DFT results

compound  symmetry  functional  result
C14H18Cl2N2S2  P21/c, No. 14  r2SCAN+rVV10 shifted to the HSE06 gap  refractive index at 589 nm for light polarized along b 1.66; refractive index at 589 nm at 8° to the c axis 1.84; refractive index at 589 nm for light polarized almost perpendicular to the bc plane 1.90
Li4FeCr3O8  C2/m, No. 12  r2SCAN+U shifted to the HSE06 gap  refractive index along a* (λ = 589 nm) 1.98; refractive index at 589 nm for light polarized along b 2.17; index of refraction along c at a wavelength of 589 nm 2.18